First-principles data

PBEsol gives Hf4ZrRh (space group P4/mmm) (uniaxial ε_[001] = +1%, ε⊥ = 0) a reflectivity R(λ = 589 nm) of 54.56 %, an index of refraction n for 589 nm light of 3.251, an optical extinction coefficient at a wavelength of 589 nm of 3.248, an index of refraction n for 193 nm light of 1.296 and an optical extinction coefficient at a wavelength of 193 nm of 2.316.
AK13 gives TaAs2 (space group C2/m) (+1.5% [010]/[001] shear strain) a reflectivity R(λ = 589 nm) of 47.66 %, an index of refraction n for 589 nm light of 4.703, an optical extinction coefficient at a wavelength of 589 nm of 1.847, an index of refraction n for 193 nm light of 1.706 and an optical extinction coefficient at a wavelength of 193 nm of 2.764.
PBEsol predicts that Ag4C4N4Te3S (space group Pm) (+4.5% biaxial strain parallel to (001), zero out-of-plane strain) has a reflectivity R(λ = 589 nm) of 19.55 %, an index of refraction n for 589 nm light of 2.571, an index of refraction n for 193 nm light of 1.659 and an optical extinction coefficient at a wavelength of 193 nm of 1.042.
PBEsol gives AuCuS4 (space group P2/c) a reflectivity R(λ = 589 nm) of 32.73 %, an index of refraction n for 589 nm light of 2.687, an optical extinction coefficient at a wavelength of 589 nm of 1.544, an index of refraction n for 193 nm light of 1.900 and an optical extinction coefficient at a wavelength of 193 nm of 1.761.
r2SCAN predicts that MgP4O8 (space group P-1) has a reflectivity R(λ = 589 nm) of 11.65 %, an index of refraction n for 589 nm light of 2.036, an optical extinction coefficient at a wavelength of 589 nm of 0.029, an index of refraction n for 193 nm light of 2.005 and an optical extinction coefficient at a wavelength of 193 nm of 0.803.
PBEsol gives B19 TiPt a reflectivity R(λ = 589 nm) of 49.29 %, an optical extinction coefficient at a wavelength of 589 nm of 2.736, an index of refraction n for 193 nm light of 1.567 and an optical extinction coefficient at a wavelength of 193 nm of 2.445.
r2SCAN predicts that WCo4Cu (space group F-43m) (remark: doubtful: a missing or small moment may come from starting with too little spin, or none) has a reflectivity R(λ = 589 nm) of 64.90 %, an index of refraction n for 589 nm light of 3.457 and an index of refraction n for 193 nm light of 1.128.
PBEsol gives Pb2SnS3 (space group Pmmn) a reflectivity R(λ = 589 nm) of 50.29 %, an index of refraction n for 589 nm light of 4.984, an optical extinction coefficient at a wavelength of 589 nm of 2.073, an index of refraction n for 193 nm light of 1.001 and an optical extinction coefficient at a wavelength of 193 nm of 1.609.
PBEsol gives HgO (space group P6_3mc) a reflectivity R(λ = 589 nm) of 25.49 %, an index of refraction n for 589 nm light of 2.561 and an optical extinction coefficient at a wavelength of 589 nm of 1.034. Experimentally, HgO (montroydite, orthorhombic, Pnma) has a refractive index of 2.5 (at 589 nm, single value).
rSCAN predicts that Ti3Nb3Ge2Si (space group P-62m) has a reflectivity R(λ = 589 nm) of 62.74 %, an index of refraction n for 589 nm light of 3.076, an optical extinction coefficient at a wavelength of 589 nm of 4.051, an index of refraction n for 193 nm light of 1.822 and an optical extinction coefficient at a wavelength of 193 nm of 2.396.
mTASK predicts that Zr6GaSi (space group P-6m2) has a reflectivity R(λ = 589 nm) of 52.78 %, an index of refraction n for 589 nm light of 3.244, an optical extinction coefficient at a wavelength of 589 nm of 3.078, an index of refraction n for 193 nm light of 1.928 and an optical extinction coefficient at a wavelength of 193 nm of 2.181.
PBEsol predicts that ZnSiN2 (space group R-3m) (keeping the ZnCN2 lattice) has a reflectivity R(λ = 589 nm) of 52.44 %, an index of refraction n for 589 nm light of 2.975, an optical extinction coefficient at a wavelength of 589 nm of 3.036, an index of refraction n for 193 nm light of 1.953 and an optical extinction coefficient at a wavelength of 193 nm of 1.219. Measurements on ZnSiN2 (Pna21) find a refractive index of 2.205 (film, at 676.4 nm, along c, TE max guided mode, assumed to be n_z).
PBEsol gives GaAl2B2Sb5 (space group R3m) a reflectivity R(λ = 589 nm) of 41.98 %, an index of refraction n for 589 nm light of 4.465, an optical extinction coefficient at a wavelength of 589 nm of 0.960, an index of refraction n for 193 nm light of 0.855 and an optical extinction coefficient at a wavelength of 193 nm of 2.450.
PBEsol predicts that Ni2In (space group Cmcm) (uniaxial ε_[100] = +3%, ε⊥ = 0) has a reflectivity R(λ = 589 nm) of 52.04 %, an index of refraction n for 589 nm light of 1.968, an optical extinction coefficient at a wavelength of 589 nm of 2.757, an index of refraction n for 193 nm light of 1.146 and an optical extinction coefficient at a wavelength of 193 nm of 2.195.
PBEsol gives Sr2CuN2O8 (space group C2/m) a reflectivity R(λ = 589 nm) of 13.22 %, an index of refraction n for 589 nm light of 1.887, an optical extinction coefficient at a wavelength of 589 nm of 0.602, an index of refraction n for 193 nm light of 1.996 and an optical extinction coefficient at a wavelength of 193 nm of 0.517.
WC gives AuGa2PSe2 (space group I-4m2) a reflectivity R(λ = 589 nm) of 32.84 %, an index of refraction n for 589 nm light of 3.470, an optical extinction coefficient at a wavelength of 589 nm of 0.828, an index of refraction n for 193 nm light of 1.838 and an optical extinction coefficient at a wavelength of 193 nm of 2.625.